At the r2SCAN level, PtCuF6 in P-1 shows a unit-cell volume of 193.8 Å³, a number of atoms in the cell of 16 and a volume per atom of 12.11 Å³.
At the r2SCAN level, RuTeSe in Fdd2 shows a unit-cell volume of 1001 Å³ and a number of atoms in the cell of 48.
According to MS2, Mn2FeGa in P4/mmm has a unit-cell volume (Z = 1) of 47.56 Å³.
At the PBE level, RuHf2N3 in P-3m1 shows a unit-cell volume of 132.8 Å³ and a number of atoms in the cell of 12.
At the SG4 level, GaIn5P4Sb2 in C222 shows a unit-cell volume of 649.1 Å³, a number of atoms in the cell of 24 and a volume per atom of 27.05 Å³.
At the HISS level, In2Bi3Au3 in Pmmm (remark: doubtful: it relaxed to a cell whose proportions differ from the given one's by over 8%) shows a unit-cell volume of 193.5 Å³, a number of atoms in the cell of 8 and a volume per atom of 24.18 Å³.
According to r2SCAN, Ga2In4Sr3As6 in C2/c has a unit-cell volume (60 atoms) of 1628 Å³.
At the r2SCAN+rVV10 level, NpU3Rb3S8 in R-3m shows a unit-cell volume (hexagonal axes, Z = 3) of 1345 Å³ and a volume per atom of 29.88 Å³.